At the r2SCAN+rVV10 level, monoclinic Ba2 Mg1 O3 [C2/c] shows a volume of the unit cell of 837.6 Å³ and a number of formula units Z of 8.
According to r2SCAN, LaCuOS [P4/nmm] has a volume of the unit cell (Z = 2) of 134.8 Å³ and a volume per atom of 16.86 Å³.
According to r2SCAN, hexagonal Ge3 N4 W1 [P6<sub>3</sub>/mmc] has a volume of the unit cell (Z = 2) of 235.2 Å³.
At the r2SCAN+rVV10 level, rhombohedral Bi2 C3 O9 [R3m] shows a volume of the unit cell (hexagonal axes, Z = 3) of 481.3 Å³.
According to r2SCAN, orthorhombic As4 Ca2 Cs3 Rb1 Sr2 [Fmm2] has a volume of the unit cell of 1866 Å³ and a number of formula units Z of 4.
According to PET-OMat-S (machine-learned potential), HfAuAl [F-43m] has a volume of the unit cell of 247.9 Å³, a number of atoms in the cell of 12 and a volume per atom of 20.66 Å³.
At the PBEsol level, PaIr2Ga [P63/mmc] shows a volume of the unit cell of 142.3 Å³ and a number of atoms in the cell of 8.
At the r2SCAN+U level, monoclinic Mo9 O25 [Pc] shows a volume of the unit cell of 1042 Å³ and a number of formula units Z of 2.
At the PET-OMAD-S (machine-learned potential) level, ZrO2 [P42/nmc] shows a volume of the unit cell (Z = 2) of 66.50 Å³.
At the LDA level, orthorhombic Al2 Ni1 [Cmcm] shows a volume of the unit cell of 153.4 Å³ and a number of atoms in the cell of 12.
At the HSE06 level, Ga7Sn3 [C2/m] shows a volume of the unit cell of 429.4 Å³ and a number of formula units Z of 2.
At the r2SCAN+U level, monoclinic Fe1 Li4 O6 Si1 [C2] shows a volume of the unit cell (Z = 2) of 187.7 Å³.
At the r2SCAN+rVV10 level, monoclinic K1 P2 Si3 [C2/m] shows a volume of the unit cell of 530.6 Å³, a number of formula units Z of 4 and a volume per atom of 22.11 Å³.
According to r2SCAN, cubic P4 Th3 [I-43d] has a volume of the unit cell of 652.7 Å³ and a number of atoms in the cell of 28.
At the PET-OMat-S (machine-learned potential) level, Co2CrSi [Fm-3m] shows a volume of the unit cell (16 atoms) of 179.2 Å³ and a volume per atom of 11.20 Å³.
According to r2SCAN, orthorhombic Na2 O5 Si2 [Pccn] has a volume of the unit cell (Z = 8) of 982.8 Å³.
At the r2SCAN level, Re3BeAlSi4 [P4/nmm] shows a volume of the unit cell of 228.8 Å³ and a number of formula units Z of 2.
According to PBEsol, orthorhombic Ir4 Ni1 Pd4 [Imm2] has a volume of the unit cell (18 atoms) of 249.4 Å³.
According to HSEsol, orthorhombic Ca1 Cu1 Lu1 S3 [Cmcm] has a volume of the unit cell of 467.0 Å³ and a number of formula units Z of 4.
At the r2SCAN level, rhombohedral H6 Li1 Ta2 [R-3m] shows a volume of the unit cell (hexagonal axes, Z = 3) of 205.5 Å³ and a volume per atom of 7.610 Å³.
At the PET-OMat-S (machine-learned potential) level, HfTiSiGe [Pm] shows a volume of the unit cell (8 atoms) of 133.9 Å³.
According to r2SCAN, hexagonal Ga1 Zr5 [P-62m] has a volume of the unit cell (6 atoms) of 131.3 Å³.
According to AM05, BaSrSn2N4 [I-4] has a volume of the unit cell of 283.1 Å³ and a number of formula units Z of 2.
According to PET-OMat-S (machine-learned potential), Ni6SiGe [P4/mmm] has a volume of the unit cell (8 atoms) of 88.25 Å³ and a volume per atom of 11.03 Å³.